DFT results

r2SCAN gives the thallium manganese vanadium selenide TlMnVSe$_{3}$ [Cmcm] a volume of 23.5 Å³ per atom.